Simulation summary

Ti₂N₂O in Cmc2₁ was studied in GGA-PBEsol, where its unit cell volume equals 324.7 Å³, its number of formula units Z equals 4 and its volume per atom equals 16.24 Å³. rock salt lead telluride was studied in r²SCAN, where its unit cell volume equals 277.7 Å³ and its number of formula units Z equals 4.